Simulation summary

Crystal	Space group	Theory	Result
In3Al3N2As4	P3m1	r²SCAN	N(E) within ~0.4 eV of E$_{F}$ 0.054 states/eV per atom
AuMn$_{4}$SiC$_{2}$	P$\bar{6}$m2	r²SCAN	N(E) within ~0.4 eV of E$_{F}$ 0.426 states/eV per atom; spin polarization near E$_{F}$ -37.27 %; largest on-site spin moment 2.672 μB